compound, space group, system, method, remark, result
LiIn2BiS2, I-4m2, -, PET-OMat-S (machine-learned potential), -, G_H 12.11 GPa; Hill Young's modulus E_H 32.11 GPa; elastic constant C11 55.30 GPa; elastic constant C12 26.10 GPa; elastic constant C13 26.59 GPa; elastic constant C33 28.81 GPa
α-Ti, -, dilute solid solution of calcium, DFT-r2SCAN, it replaces Ti, enthalpy of solution from the pure element 2.14 eV; dissolution enthalpy under solute-saturated conditions 2.14 eV; volume difference relative to the pure host 10.9 Å³ per solute atom; binding energy E_b of the most strongly bound adjacent solute–vacancy pair 0.68 eV
Co2Mg3Sc4, P2/m, -, DFT-r2SCAN, -, average Bader volume per Sc atom 15.0 Å³; average Bader volume per Mg atom 21.2 Å³; average Bader volume per Co atom 30.3 Å³
PbCa2O4, Pbam, evaluated at temperature T = 300 K, DFT-r2SCAN, -, frequency at 50% cumulative lattice thermal conductivity for 100 nm grains 97 1/cm; frequency at 90% cumulative lattice thermal conductivity for 100 nm grains 276 1/cm
GaGdTeO6, P312, temperature: 300, "Boltzmann equation in PET-OMat, on a structure that the potential relaxed and DFT didn't", -, direction-averaged lattice thermal conductivity at room temperature from the phonon BTE with a machine-learning interatomic potential 7.34 W m⁻¹ K⁻¹; maximum directional lattice thermal conductivity κ_lat at room temperature (BTE with MLIP force constants) 7.72 W m⁻¹ K⁻¹; lowest directional lattice thermal conductivity at room temperature from the Boltzmann transport equation with a machine-learning interatomic potential 6.56 W m⁻¹ K⁻¹; max-to-min anisotropy ratio of the phonon thermal conductivity at room temperature from BTE calculations with a machine-learned force field 1.18; orientation-averaged phonon thermal conductivity at room temperature excluding phonon-isotope scattering (BTE with MLIP force constants) 7.43 W m⁻¹ K⁻¹; MLIP-BTE average phonon linewidth normalized by frequency at room temperature 1.44 %
Pb3NiTm5, P6_3/mcm, -, DFT-r2SCAN, -, elastic constant C11 133 GPa; elastic constant C12 50.4 GPa; elastic constant C13 38.9 GPa; elastic constant C33 92.3 GPa; elastic constant C44 37.2 GPa
CuAu-I ordered GaInAs2, -, "complex formed by a substitutional Te impurity at the As site and a Ga vacancy defect (Te_As–v_Ga), ordered alloy", DFT-r2SCAN, -, (1−/2−) thermodynamic transition level above the valence band edge 0.23 eV
Zr2ZnBaN4, Cmcm, -, DFT-r2SCAN, -, V_zz at the Ba nucleus 9.35 ×10²¹ V/m²; Ba quadrupolar asymmetry parameter η_Q 0.95; magnitude of C_Q(Ba) 53.4 MHz; highest Ba NQR frequency 30.4 MHz; V_zz at the Zn nucleus -4.32 ×10²¹ V/m²; Zn quadrupolar asymmetry parameter η_Q 0.91
Al4InPAs4, Imm2, -, DFT-HSE06, -, average volume per atom 23.4 A^3/atom
Bi5Gd9O5, P4/n, -, DFT-r2SCAN, -, Gd-5d N(E_F) per eV per Gd atom 0.45; Gd-4f N(E_F) per eV per Gd atom 0.082; Bi-6s N(E_F) per eV per Bi atom 0.005; Bi-6p N(E_F) per eV per Bi atom 0.069; O-2p N(E_F) per eV per O atom 0.022
IrLa3C4, C2/m, -, DFT-r2SCAN, -, bare intraband plasma frequency ħω_p 2.12 eV; lowest bare plasma energy over all polarisations 1.74 eV; lowest bulk plasmon energy 11.00 eV; −ε′/ε″ (633 nm) 0.17; solar absorptance α_s (opaque) 50 %; luminous transmittance of a 10 nm thick film 46 %
SnAgCsBr6, P312, -, r2SCAN+rVV10 shifted to the HSE06 gap, -, long-wavelength refractive index 1.81; electronic dielectric constant 3.29; RI at 589 nm 1.87; long-wavelength Δn 0.022; birefringence (λ = 589 nm) 0.031; direct absorption edge (α = 1 μm⁻¹) 2.57 eV
K6Si2O7, P2_1/c, "substitutional N impurity at the O site (N_O), at (0, 0, 0), Wyckoff 2a", r2SCAN with HSE06 band edges, -, "no-phonon line energy for electron trapping by the defect in charge state 0 2.75 eV; d_FC (electron capture, initial charge state 0) 1.18 eV; mean phonon energy ħω for electron capture at q = 0 77 meV; lower-bound estimate of the Huang–Rhys parameter S for electron trapping in charge state 0 15.3; classical NMP barrier (e⁻ capture, initial charge state 0) 0.52 eV; emission peak energy for radiative electron capture in charge state 0 1.57 eV"
"monoclinic LaTaO4(001)/cubic Si(100), fit 4", -, -, r2SCAN+rVV10, -, interfacial work of separation 1.40 J m⁻²; shortest distance across the interface 1.68 Å; dipole potential step across the interface -2.04 eV
AgAuO2, P21/c, -, r2SCAN shifted to the HSE06 gap, -, long-wavelength refractive index 2.68; electronic dielectric constant 7.17; RI at 589 nm 3.22; long-wavelength Δn 0.445; birefringence (λ = 589 nm) 1.143; direct absorption edge (α = 1 μm⁻¹) 2.10 eV
Ru2Ba3O7, Cmmm, -, r2SCAN+rVV10, -, bare plasma frequency ω_pl 2.73 eV; RMS Fermi velocity 4.97 ×10⁵ m/s; product of resistivity and mean free path 33.3 ×10⁻¹⁶ Ω m²; minimum unscreened plasma frequency 0.13 eV; max. plasma freq. 3.42 eV; resistivity scaling figure of merit ρλ for the best axis 22.0 ×10⁻¹⁶ Ω m²